Computed values

NdFe6Ga6 (Immm), compare: mixture by PBEsol (remark: 4f levels left out) => volume calculated with the PBEsol functional 13.85 Å^3/atom, PBEsol formation enthalpy ΔHf at 0 K -0.302 eV atom⁻¹